DFT results

crystal & symmetry & system & functional & result \\
\hline
Ta-V-Mn compound Ta$_{2}$V$_{3}$Mn & R-3m & (20-25) surface, non-spin-polarized & r²SCAN & γ$_{surf}$ 3.59 J/m² \\
Sr$_{2}$GeO$_{4}$ (strontium orthogermanate) & Fddd & O-site Cl (ClO) & HSE & transition level ε(-/+) measured from the VBM 4.14 eV; transition level ε(-/+) measured down from the CBM 1.09 eV \\
SrCaCr(PO4)2 & P-1 & - & r2SCAN+U & Θ$_{CW}$ -488 K \\
BiNi2InO6 & R3 & at 600 K & r2SCAN+U & κ$_{lat}$ (a axis) 5.2 W m⁻¹ K⁻¹; lattice thermal conductivity along [010] 5.2 W m⁻¹ K⁻¹; phonon thermal conductivity parallel to c 5.3 W m⁻¹ K⁻¹ \\